formula, space group, functional, density of states within about 0.2 eV of the Fermi level [states/eV per atom], mean Fermi velocity [10⁵ m/s], Drude plasma energy (mean over directions) [eV], Drude plasma energy (in the basal plane) [eV], Drude plasma energy (along c) [eV], "resistivity times mean free path, ρλ (mean over directions) [10⁻¹⁶ Ω m²]"
trigonal RhRu, P-3m1, DFT-PBE, 1.000, 4.626, 7.535, 7.994, 6.520, 4.924